Computed values

CHGNet 0.3.0 (machine-learned potential) gives rhombohedral sulfuric anhydride (space group R$\bar{3}$c) a unit-cell volume (hexagonal axes, Z = 6) of 194.0 Å³.